Formula & Space group & Case & Functional & Remark & Result \\
\hline
Ta$_3$TiRh$_4$Cu$_{16}$ & P$\bar{4}$3m, no. 215 & - & r2SCAN & - & electronic density of states near the Fermi level (within about 0.4 eV) 0.454 states/eV per atom \\
BaMn$_2$Sb$_2$O & P4/mmm, no. 123 & at the lattice parameters of BaMn$_2$As$_2$O & AM05+U+SOC & - & electronic density of states near the Fermi level (within about 0.4 eV) 0.382 states/eV per atom; maximum spin magnetic moment on a single atom 4.019 Bohr magnetons; maximum absolute local orbital moment 0.008 Bohr magnetons \\
BaYLi$_2$ & P4/mmm, no. 123 & - & r²SCAN+SOC & - & electronic density of states near the Fermi level (within about 0.4 eV) 1.171 states/eV per atom \\
Ti$_5$Ga$_{11}$ & P4mm, no. 99 & Nb dopant on a Ti site (site 5 of 5), dopant: Nb, 20% & LAK & - & electronic density of states near the Fermi level (within about 0.4 eV) 0.348 states/eV per atom \\
Sc$_9$Al$_3$N$_2$ & P$\bar{3}$m1, no. 164 & - & HSE06 & doubtful: the average over energy may be far from the value at the Fermi level itself, and can even change the other way & electronic density of states near the Fermi level (within about 0.4 eV) 0.643 states/eV per atom \\
LaPdGa & P$\bar{6}$m2, no. 187 & Al dopant on a Ga site, 1 in every 12 substituted & TM & - & electronic density of states near the Fermi level (within about 0.4 eV) 0.800 states/eV per atom \\
CaAs & P$\bar{6}$2m, no. 189 & ε_[0001] = +1%, uniaxial & vdW-DF-C09 & - & electronic density of states near the Fermi level (within about 0.4 eV) 0.133 states/eV per atom \\
Ti$_4$NbMo$_3$C$_4$ & R3m, no. 160 & - & r2SCAN & - & electronic density of states near the Fermi level (within about 0.4 eV) 0.753 states/eV per atom \\
SrCa$_2$LaNi & P4/mmm, no. 123 & neutral Ni-site vacancy, 30 atoms per supercell & r2SCAN & - & electronic density of states near the Fermi level (within about 0.4 eV) 0.919 states/eV per atom \\
Mg3Ni2Ga & Fd-3m & Zn substituting for Ga, 1 in 4 & PBEsol & - & electronic density of states near the Fermi level (within about 0.4 eV) 0.482 states/eV per atom \\
C2H4Sb4 & P21/c & -2% biaxial strain in the (010) plane & r²SCAN+D3(BJ) & - & electronic density of states near the Fermi level (within about 0.4 eV) 0.140 states/eV per atom; ΔE vs. the undeformed cell 2.830 meV per atom; mean in-plane stress σ$_∥$ (positive = tensile) -1.318 GPa \\
Mg$_5$Si$_3$ & Fmmm, no. 69 & - & r2SCAN & - & electronic density of states near the Fermi level (within about 0.4 eV) 0.296 states/eV per atom \\
ZrNbMo$_2$Ge$_2$ & Pmn2$_1$, no. 31 & - & PBEsol & - & electronic density of states near the Fermi level (within about 0.4 eV) 0.624 states/eV per atom \\
Mo1 Ni2 Ru2 Si6 Ta1 & Cm, No. 8 & uniaxial ε_[001] = +3%, ε$_{⊥}$ = 0 & r2SCAN & - & electronic density of states near the Fermi level (within about 0.4 eV) 0.364 states/eV per atom; ΔE vs. the undeformed cell 9.274 meV per atom; axial stress under uniaxial loading (tensile positive) 6.709 GPa \\
YZrBi & I4/mmm, no. 139 & - & vdW-DF3-opt2 & - & electronic density of states near the Fermi level (within about 0.4 eV) 0.971 states/eV per atom \\
Ba$_2$SrFe$_3$O$_9$ & P$\bar{3}$m1, no. 164 & strained +2.25% in shear between [11$\bar{2}$0] and [1$\bar{1}$00] & HSE06 & doubtful: the cells may differ in a second way, such as a distortion that only some of them made, so their differences needn't come from the stated change & electronic density of states near the Fermi level (within about 0.4 eV) 0.073 states/eV per atom; spin polarisation near the Fermi level 98.70 %; maximum spin magnetic moment on a single atom 3.613 Bohr magnetons \\
Ti$_2$Pt$_2$NiCuAl$_2$ & P$\bar{4}$m2, no. 115 & Ga dopant on a Cu site, 1 in every 4 substituted & optB88-vdW & - & electronic density of states near the Fermi level (within about 0.4 eV) 0.592 states/eV per atom \\
Zr$_4$Te$_3$Se & Pm, no. 6 & - & PBEsol & - & electronic density of states near the Fermi level (within about 0.4 eV) 0.464 states/eV per atom; modulus of rigidity (Hill average) 49.79 GPa; E$_{Hill}$ 128.5 GPa; frequency of the highest optical mode at Γ in the computed cell 226.7 1/cm; Voigt-Reuss-Hill Poisson ratio ν$_{VRH}$ 0.291; longitudinal wave speed c$_L$ in a polycrystal 4.736 km s⁻¹ \\
Hf$_2$Ta$_3$Sb$_4$ & Cm, no. 8 & - & r2SCAN & - & electronic density of states near the Fermi level (within about 0.4 eV) 0.556 states/eV per atom; enthalpy of mixing ΔH$_{mix}$ from the I4/m end members Hf$_5$Sb$_4$ and Ta$_5$Sb$_4$ 49.12 meV per atom \\
Ti3Ni4 & R-3 & Pb substituting for Ti, 1 in 12 & r2SCAN & doubtful: the cells may differ in a second way, such as a distortion that only some of them made, so their differences needn't come from the stated change & electronic density of states near the Fermi level (within about 0.4 eV) 0.677 states/eV per atom \\
YScSe$_2$ & R$\bar{3}$m, no. 166 & Te dopant on a Se site, 1 in every 14 substituted & r2SCAN & - & electronic density of states near the Fermi level (within about 0.4 eV) 0.551 states/eV per atom \\
CrPd$_8$ & I4/mmm, no. 139 & collinear AFM, moments changing sign from one (110) plane to the next & PBEsol & - & electronic density of states near the Fermi level (within about 0.4 eV) 1.353 states/eV per atom; maximum spin magnetic moment on a single atom 2.540 Bohr magnetons; E − E(FM start) -0.11 meV per Cr atom \\
V$_4$GaB & P4/mcc, no. 124 & - & v2-sregTM & - & electronic density of states near the Fermi level (within about 0.4 eV) 0.655 states/eV per atom \\
NbAgNi$_4$ & F$\bar{4}$3m, no. 216 & - & BEEF-vdW & - & electronic density of states near the Fermi level (within about 0.4 eV) 0.810 states/eV per atom \\